Calculated properties

Compound, Space group, Method, Share of polar phonons in the pure crystal's scattering of electrons at 600 K [%], Ratio of the best axis's peak power factor with electrons at 600 K by AMSET to the worst axis's at that doping, Peak power factor with electrons at 600 K by AMSET along the best axis [μW/(cm K²)], Conductivity with 10¹⁹ electrons per cm³ at 600 K by AMSET [S/cm], Mobility with 10¹⁹ electrons per cm³ at 600 K by AMSET [cm²/(V s)]
BeGeSb2, I-42d, "AMSET without the carriers' screening of phonons (r2SCAN's bands fitted to HSE06's, with spin-orbit coupling)", 92, 1.9, 72.8, 454, 282